r²SCAN+U gives Li₃CuMnO₅ (C2/m) a unit-cell volume (Z = 4) of 341.2 Å³.
MACE-MPA-0 (machine-learned potential) predicts that YRuCo₂Ga₄ (R3̄m) has a cell volume V (hexagonal axes) of 378.2 Å³ and a number of formula units Z of 3.
PET-OMat-S (machine-learned potential) predicts that Ti₂GeSi₃ (C2) has a cell volume (12 atoms) of 175.8 Å³.
PET-OMat-S (machine-learned potential) gives TiCrN (P4/nmm) a unit-cell volume (6 atoms) of 62.88 Å³ and a volume per atom of 10.48 Å³.
rVV10 gives PtTeSe4 (C2/m) a unit cell volume (12 atoms) of 295.1 Å³.
PET-OMat-S (machine-learned potential) predicts that Mo₄InSe₈ (F4̄3m) has a cell volume of 1131 Å³ and a number of formula units Z of 4.
AM05 gives wurtzite SiGe (P6₃mc) a unit-cell volume of 86.66 Å³, a number of atoms in the cell of 4 and a volume per atom of 21.67 Å³.
r2SCAN gives LaAg2Al2 (I4/mmm) a unit cell volume (10 atoms) of 215.1 Å³.
PBEsol gives CrV₂WN₄ (P6̄m2) a conventional cell volume (Z = 1) of 69.63 Å³.
PET-OMat-S (machine-learned potential) predicts that La₂CdCu (Amm2) has a volume of the unit cell of 223.8 Å³ and a number of atoms in the cell of 8.
r2SCAN predicts that beta-Ga₂O₃ has a unit-cell volume (20 atoms) of 210.0 Å³.
LAK gives CaZnSiTe₄ (I4̄) a unit-cell volume (14 atoms) of 517.9 Å³ and a volume per atom of 36.99 Å³.
r2SCAN predicts that γ-CuI (F-43m) has a unit cell volume (Z = 4) of 218.6 Å³.
r2SCAN predicts that Nb2Ga3 (P4/m) has a volume of the conventional unit cell of 162.3 Å³ and a number of formula units Z of 2.
EAM (force field) gives Fe₂PtNi (Cmmm) a volume of the unit cell (8 atoms) of 94.43 Å³ and a volume per atom of 11.80 Å³.
rVV10 gives Pt₃S₄O₂ (R3) a unit-cell volume (hexagonal axes, Z = 3) of 448.5 Å³.
OFR2 gives Ti2Se3 (R-3c) a volume of the unit cell (hexagonal axes) of 604.1 Å³ and a number of formula units Z of 6.
PET-OMAD-S (machine-learned potential) gives Ge₄S₃Se (R3̄m) a unit-cell volume (hexagonal axes, 24 atoms) of 471.0 Å³ and a volume per atom of 19.62 Å³.
r2SCAN gives ZrCo4Si2 (P42/mnm) a unit cell volume (Z = 2) of 177.0 Å³.
r2SCAN predicts that ZnCrPa₂O₈ (C2/m) has a volume of the conventional unit cell of 298.3 Å³ and a number of formula units Z of 2.
PET-OMat-S (machine-learned potential) predicts that Fe₄Ni₃Mn (Pmmm) has a cell volume (8 atoms) of 89.12 Å³.
PBE gives Hf₂IrGe (P2₁/m) a unit cell volume of 153.6 Å³, a number of formula units Z of 2 and a volume per atom of 19.20 Å³.
r2SCAN gives Li₂AlGe (F4̄3m) a unit cell volume (16 atoms) of 256.8 Å³.
rSCAN gives K₅PS (P4/mmm) a unit cell volume (Z = 1) of 223.0 Å³.